First-principles data

tetragonal Na1 O2 Pr1 (No. 141)
functional: r²SCAN
average volume per atom: 15.8 Å³ per atom

monoclinic Ag1 Nb4 P2 S20 (No. 15)
functional: r2SCAN+rVV10
average volume per atom: 22.3 Å³ per atom